SnSr2S4 [Ama2, no. 40] was studied in HSEsol, where its volume of the unit cell equals 735.8 Å³ and its number of atoms in the cell equals 28.
InAu2Zr3 [P4/mmm, no. 123] was studied in r²SCAN, where its volume of the unit cell equals 122.1 Å³ and its number of atoms in the cell equals 6.
NbZrO4 [C2/m, no. 12] was studied in r2SCANh, where its volume of the unit cell equals 333.8 Å³ and its number of atoms in the cell equals 24.
Within r2SCAN+rVV10, Nb2TaWC2 [P3m1, no. 156] is found to have a volume of the unit cell of 81.61 Å³, a number of atoms in the cell of 6 and a volume per atom of 13.60 Å³.
Within BEEF-vdW, ReCaO3 [R-3c, no. 167] is found to have a volume of the unit cell (hexagonal axes) of 364.8 Å³, a number of atoms in the cell of 30 and a volume per atom of 12.16 Å³.
Cd4BeS5 [I-4, no. 82] was studied in GGA-PBEsol, where its volume of the unit cell equals 442.8 Å³, its number of atoms in the cell equals 20 and its volume per atom equals 22.14 Å³.
Within GGA-PBEsol, Zn2PH [P-6m2, no. 187] is found to have a volume of the unit cell of 63.20 Å³ and a number of formula units Z of 1.
Within rVV10, gadolinium monosilicide [Pnma, no. 62] is found to have a volume of the unit cell (Z = 4) of 180.3 Å³.
Within PET-OMat-S (machine-learned potential), CuCo2Al3 [P4/mmm] is found to have a volume of the unit cell of 72.99 Å³ and a number of atoms in the cell of 6.
Within r²SCAN, GaCa6Si2 [Immm, no. 71] is found to have a volume of the unit cell of 1042 Å³ and a number of atoms in the cell of 36.
Au2Rb6H3Br [C2/m, no. 12] was studied in r2SCAN+rVV10, where its volume of the unit cell equals 755.3 Å³ and its number of formula units Z equals 2.
Within MS2, Sn5SiGe6 [P3m1] is found to have a volume of the unit cell of 328.2 Å³, a number of formula units Z of 1 and a volume per atom of 27.35 Å³.